Compound; Symmetry; Case; Theory; Remark; Result
C15H26O3S; P1; at 0.5 GPa; HSE06+D3(BJ); -; computed electronic band gap 5.7 eV
I3RhTe6; R-3c; at 300 K; r2SCAN+rVV10; -; "intragrain lattice thermal conductivity along a for a grain size of 100 nm 0.38 W m-1 K-1; intragranular κ_lat along the b axis (grain size 100 nm) 0.38 W m-1 K-1; lattice thermal conductivity along the c axis within a single 100 nm grain 1.5 W m-1 K-1"
BaAg2SnGe; P4/nmm; -; DFT (r2SCAN); -; mean atomic volume 25 Å^3/atom
Al2Ga2Mg3; Immm; -; DFT (r2SCAN); -; bulk modulus K 59 GPa
BaCuS3; P21; -; r2SCAN+rVV10; -; "wavelength of the dip in R(λ) 650 nm; reflectivity at the dip 13 %"
MoMnCu6; P-6m2; -; hybrid DFT (HSE06); not the ground state; computed electronic band gap 0.0 eV
Al2GeO7Sr2; P21; -; DFT (r2SCAN); without LO-TO splitting; highest-frequency Γ mode without LO–TO splitting 896 cm⁻¹
C4CaMn3O12; R32; -; hybrid DFT (HSE06); -; computed electronic band gap 5.2 eV